Calculated properties

Crystal; Symmetry; Functional; Result
Tl2Ga2Sb2O7; P-3m1; r²SCAN; cell volume (Z = 1) 244.1 Å³
cubic Co2NbSn; -; r²SCAN; "unit-cell volume 233.8 Å³; number of formula units Z 4; volume per atom 14.61 Å³"
AlSe; P63/mmc; r2SCAN+rVV10; volume of the conventional unit cell (8 atoms) 199.8 Å³
barium metaniobate; C2/m; GGA-PBEsol; unit cell volume (18 atoms) 278.2 Å³
HfGe2N4; P-3m1; r2SCAN+rVV10; "unit-cell volume (Z = 1) 83.09 Å³; volume per atom 11.87 Å³"
haydeeite (Cu3Mg(OH)6Cl2); -; r2SCAN+rVV10; "volume of the conventional unit cell (18 atoms) 190.1 Å³; volume per atom 10.56 Å³"
Be2Al2Se5; C2; r2SCAN+rVV10; unit cell volume (Z = 4) 756.7 Å³
HfMoS4; R3m; optB88-vdW; "cell volume V (hexagonal axes, 18 atoms) 361.4 Å³; volume per atom 20.08 Å³"